First-principles data

When D022 VNi$_{3}$ is calculated with TM, the cell volume V is 86.94 Å³ and the number of formula units Z is 2.

We ran r2SCAN+rVV10 on AgAlSnSe$_{4}$ (I$\bar{4}$) and found that its cell volume V is 373.8 Å³ and its number of atoms in the cell is 14.

When AuBO$_{2}$ (P3m1) is calculated with SevenNet-0 (machine-learned potential), the cell volume is 41.32 Å³ and the number of atoms in the cell is 4.

We ran PBE+D4 on Ga$_{2}$AlAs$_{3}$ (P3m1) and found that its cell volume V (6 atoms) is 137.8 Å³ and its volume per atom is 22.96 Å³.

When Co$_{3}$NiIr$_{5}$Pt (Pm) is calculated with r²SCAN, the unit-cell volume (10 atoms) is 132.1 Å³.

When Sc$_{2}$TaC$_{2}$ (P$\bar{3}$m1) is calculated with r²SCAN, the unit cell volume is 72.15 Å³ and the number of atoms in the cell is 5.

When SrCu$_{2}$Ga (Fm$\bar{3}$m) is calculated with r²SCAN, the unit cell volume (Z = 4) is 301.4 Å³ and the volume per atom is 18.84 Å³.

When CuSi$_{2}$BP$_{4}$ (I$\bar{4}$2m) is calculated with HSE06+D3, the unit cell volume is 248.3 Å³ and the number of formula units Z is 2.

We ran vdW-DF3-opt2 on Bi4Te4SeS (P2/m) and found that its unit cell volume is 320.1 Å³ and its number of formula units Z is 1.

When Au3AsSe3 (R3c) is calculated with r²SCAN, the cell volume (hexagonal axes, 42 atoms) is 1020 Å³ and the volume per atom is 24.28 Å³.

We ran PBEsol on Sr2Cu (Fm-3m) and found that its volume of the unit cell (Z = 4) is 420.4 Å³.

When ZnSnSSe (R$\bar{3}$m) is calculated with PET-MAD-S 1.6 (machine-learned potential), the conventional cell volume (hexagonal axes, 24 atoms) is 511.7 Å³.

We ran r2SCAN+D3(BJ) on CuBiO2 (C2/m) and found that its unit cell volume (Z = 4) is 269.4 Å³.

We ran PBEsol on NaPtInPb (F$\bar{4}$3m) and found that its cell volume V is 324.7 Å³, its number of atoms in the cell is 16 and its volume per atom is 20.29 Å³.

We ran r²SCAN on NiAg$_{3}$ (P6$_{3}$/mmc) and found that its unit cell volume is 124.4 Å³ and its number of formula units Z is 2.

We ran non-SCC DFTB (tight binding) on SiC (P63/mmc) and found that its unit-cell volume (4 atoms) is 46.02 Å³.

When Cs$_{2}$NaAsBrCl$_{5}$ (I4mm) is calculated with HSE06, the unit cell volume is 615.3 Å³ and the number of atoms in the cell is 20.

We ran PBEsol on Sn8SSe3Te4 (R-3m) and found that its conventional cell volume (hexagonal axes) is 1346 Å³ and its number of atoms in the cell is 48.

We ran r²SCAN on Ti$_{2}$Ni$_{5}$Cu (I4/mmm) and found that its unit cell volume (Z = 2) is 186.2 Å³.

When barium orthotellurate (Ba$_{3}$TeO$_{6}$) (P$\bar{1}$) is calculated with r²SCAN, the unit-cell volume is 836.5 Å³ and the number of atoms in the cell is 50.

When CrAu$_{4}$ (C2/m) is calculated with PBEsol, the volume of the unit cell is 164.4 Å³ and the number of formula units Z is 2.

When EuCrO$_{4}$ (I4$_{1}$/amd) is calculated with PBEsol, the unit cell volume (Z = 4) is 335.2 Å³.

When LuPt$_{5}$P (P4/mmm) is calculated with r²SCAN, the volume of the unit cell is 112.2 Å³ and the number of formula units Z is 1.

We ran r²SCAN on ordered Mg$_{0.75}$Zn$_{0.25}$O (Pm$\bar{3}$m) and found that its unit cell volume is 75.28 Å³ and its number of atoms in the cell is 8.

When K$_{2}$Hg$_{2}$NiBr$_{8}$ (C2/m) is calculated with r2SCAN+rVV10, the unit cell volume is 765.2 Å³, the number of formula units Z is 2 and the volume per atom is 29.43 Å³.

When lanthanum tantalate (LaTaO$_{4}$) (P$\bar{4}$m2) is calculated with r²SCAN, the unit-cell volume is 75.25 Å³, the number of atoms in the cell is 6 and the volume per atom is 12.54 Å³.

When Rh$_{6}$Al$_{6}$SiGe$_{2}$ (R$\bar{3}$) is calculated with r²SCAN, the cell volume (hexagonal axes) is 681.6 Å³ and the number of atoms in the cell is 45.

We ran LDA on TiWCo$_{6}$ (Fm$\bar{3}$m) and found that its cell volume is 345.7 Å³, its number of formula units Z is 4 and its volume per atom is 10.80 Å³.

We ran PET-OMat-S (machine-learned potential) on RuNiPtAl$_{3}$ (C2/m) and found that its unit cell volume is 322.3 Å³, its number of formula units Z is 4 and its volume per atom is 13.43 Å³.

When CdGaSbS (Pmn2$_{1}$) is calculated with r2SCAN+rVV10, the unit cell volume is 213.1 Å³ and the number of atoms in the cell is 8.

We ran PBE on Y3Sc2InN6 (P3m1) and found that its cell volume (Z = 1) is 160.4 Å³.

When Cs4CrSe3S (Cm) is calculated with r²SCAN, the cell volume V is 719.7 Å³, the number of atoms in the cell is 18 and the volume per atom is 39.98 Å³.